Calculated properties

DFT-PBE predicts that Ta2Ga3 (space group P4/m) has a cell volume V (Z = 2) of 164.7 Å³.
r2SCAN+rVV10 gives trigonal Ga3B3N5As (space group P3m1) a volume of the unit cell of 120.5 Å³ and a number of formula units Z of 1.
r2SCAN+rVV10 predicts that orthorhombic LaSbTe3 (space group Ama2) has a unit cell volume (Z = 8) of 1279 Å³.
PBE+D3(BJ) predicts that monoclinic GaIn2Se3 (space group C2/m) has a volume of the unit cell (Z = 4) of 596.2 Å³.
GFN1-xTB (tight binding) gives rhombohedral B5NP2As2 (space group R3m) a cell volume (hexagonal axes, 30 atoms) of 338.0 Å³.
DFT-PBEsol predicts that Hf6ZrTiP2 (space group P4/mmm) has a cell volume V (10 atoms) of 218.3 Å³ and a volume per atom of 21.83 Å³.
PET-OMAD-S (machine-learned potential) gives La8IrRuZn6 (space group Cmmm) a cell volume of 773.5 Å³ and a number of atoms in the cell of 32.
rev-vdW-DF2 gives WInOBr4 (space group C2/m) a conventional cell volume of 361.5 Å³ and a number of formula units Z of 2.
DFT-PBE predicts that rock-salt NaBr (space group Fm-3m) has a cell volume of 218.3 Å³ and a number of atoms in the cell of 8.
DFT-r2SCAN predicts that triclinic NiLa3GeS7 (space group P1) has a cell volume V (Z = 2) of 549.8 Å³ and a volume per atom of 22.91 Å³.
r2SCAN+rVV10 gives zinc-blende MgSe (space group F-43m) a unit-cell volume (Z = 4) of 207.7 Å³ and a volume per atom of 25.96 Å³.
DFT-r2SCAN gives double perovskite UZnBa2O6 a unit-cell volume of 592.4 Å³, a number of atoms in the cell of 40 and a volume per atom of 14.81 Å³.